Compound & Space group & Functional & Result \\
\hline
ZnPbHg₆Se₈ & Pm & HSE06 hybrid DFT & computed bandgap energy 0.44 eV \\
Ir(001) on BaO(001) (rock salt structure) & - & r²SCAN+rVV10 & interfacial spacing d 2.21 Å \\
C₄H₂Cl₂N₂S & P2₁/c & r²SCAN+rVV10 & average Bader volume of C 9.0 Å³; average Bader volume of H 5.9 Å³; average Bader volume of N 14.8 Å³; average Bader volume of S 19.7 Å³; average Bader volume of Cl 28.8 Å³ \\
(SeBr₃)(IBr₂) & P1̄ & r²SCAN+rVV10 & Se 4p orbital occupancy per atom 3.4; I 5p orbital occupancy per atom 4.8; barycentre of the filled part of the I 5p band referenced to the valence band edge Ev -1.76 eV; Br 4p orbital occupancy per atom 5.1; barycentre of the filled part of the Br 4p band referenced to the valence band edge Ev -2.42 eV \\